First-principles data

r²SCAN run on Au6Zn2Ge [C2/m] finished: field gradient Vzz (Zn) = 3.72 ×10²¹ V/m², field gradient's asymmetry (Zn) = 0.33, quadrupole coupling size (Zn) = 11.0 MHz, highest NQR line (Zn) = 3.23 MHz, field gradient Vzz (Ge) = 10.2 ×10²¹ V/m², field gradient's asymmetry (Ge) = 0.57
PBE0 run on Cs7Fe4F15 [P21/c], Ga substituting for Fe (site 1 of 2), 1 in 8 finished: theoretical gap between filled and empty levels = 1.030 eV, net spin moment of the cell = 27 μB, largest spin moment on one atom = 3.622 μB
r2SCAN+rVV10 run on Rb₄PdP₂Se₈ [P1̄, No. 2] finished: mean Bader basin volume (Rb) = 28.8 Å³, mean Bader basin volume (Pd) = 21.0 Å³, mean Bader basin volume (P) = 15.3 Å³, mean Bader basin volume (Se) = 36.9 Å³
r2SCAN+U run on Ni₆FeO₇ [C2/c, No. 15] finished: largest altermagnetic splitting = 0.96 eV, mean altermagnetic splitting = 0.329 eV, lead of the best altermagnetic order over the best other = 2.8 meV per magnetic atom
r2SCAN+rVV10 run on TiSn₂As₄ [P2₁/m, No. 11] finished: net magnetic moment = 0.00 μB/atom
HSE06 run on BN [P6₃/mmc, No. 194], Brᵢ migration, hexagonal, q = +1 finished: migration barrier (within the (0 0 1) plane) = 0.19 eV
HSE06 + spin-orbit coupling run on InₓGa₁₋ₓSb (x = 0.6875)/InSb heterojunction grown on In₀.₆₈₇₅Al₀.₃₁₂₅Sb(110) finished: electron barrier from the first layer into the second = 0.164 eV, theoretical first layer's gap = 0.059 eV
r2SCAN+rVV10 run on K(110) grown on NdCd(110), lattice match 2 finished: work of separation = 0.640 J/m², shortest distance across = 3.40 Å, contact potential = -1.11 eV
r2SCAN+U run on Mg₂Cr₂O₇ [P1̄, No. 2] finished: mean field temperature = 74 K, Curie Weiss temperature = 74 K
r2SCAN+rVV10 run on KNiPS4 [P42/mnm] finished: band centre from the valence band top (filled shells, S 3p) = -3.38 eV
HSE06 run on Cd₂Mn₃O₈ [C2/m, No. 12] finished: electronic permittivity = 5.57, refractive index = 2.36, birefringence = 0.371, reflectance below the gap = 0.164, electronic polarisability = 21.1 Å³ per formula unit
r2SCAN+rVV10 run on Y₄GeTe₃ [Cmmm, No. 65] finished: colour CIELAB (L*) = 62, colour CIELAB (a*) = -3, colour CIELAB (b*) = 5, colour CIELAB (C*) = 6
r2SCAN+rVV10 with HSE06 band edges run on CsSbPo₂ [P2₁/c, No. 14], tellurium replacing antimony (Te_Sb), growth conditions most conducive to defect formation finished: formation energy with Fermi level at valence band top (charge +1) = 0.38 eV
HSE06 run on TmGaO₃ [P6₃cm, No. 185] finished: density = 8.03 g/cm³, energy above competing phases = 14 meV/atom
r²SCAN run on MnIr2Zn [Fm-3m] finished: states at Fermi level with spin-orbit coupling = 0.55 per eV per atom, cohesive energy with spin-orbit coupling = 4.69 eV/atom
DD-r2SCANH run on ScIn₄AlN₆ [C2, No. 5], neutral scandium on the indium site (Sc_In) (site 4 of 4), 36 atoms/cell finished: theoretical widest gap near the Fermi level = 2.518 eV, theoretical gap between filled and empty levels = 2.518 eV